Ca2NiNb2O8 (C2/c, No. 15)
functional: r2SCAN+U
net magnetisation per formula unit: 2.00 μ_B

Cu2MoO3 (P4mm, No. 99)
functional: DFT-r2SCAN
net magnetisation per formula unit: 0.00 μ_B

BiCuPtS3 (P212121, No. 19)
functional: DFT-HSE06
net magnetisation per formula unit: 0.00 μ_B

Rb4NaLi3O4 (Cm)
functional: r2SCAN+rVV10
net magnetisation per formula unit: 0.00 μ_B